melt-quenched amorphous Si<sub>0.9</sub>Al<sub>0.1</sub>O<sub>x</sub>N<sub>y</sub> (N/(N+O) = 0.35) was studied in r²SCAN (remark: a learned potential made the glass), where its formation energy equals -2.174 eV/atom.

Within LDA, La2AsCl2 (No. 166) is found to have a density of 5.04 g/cm³, an energy above competing phases of 25 meV/atom and a states at Fermi level of 0.34 per eV per atom.